{"compound": "V2Mn3C3 (10-2) surface", "space_group": "C2/m, no. 12", "method": "DFT-r2SCAN", "vacuum work function [eV]": 4.09}
{"compound": "BaSrMgWO6", "space_group": "F-43m", "system": "electrons", "method": "r2SCAN + spin-orbit coupling", "thermopower at 300 K for a doping level of 1e+18 cm⁻³ [μV K⁻¹]": -662, "thermopower at 300 K for a doping level of 1e+19 cm⁻³ [μV K⁻¹]": -464, "thermopower at 300 K for a doping level of 1e+20 cm⁻³ [μV K⁻¹]": -271, "thermopower at 300 K for a doping level of 1e+21 cm⁻³ [μV K⁻¹]": -110}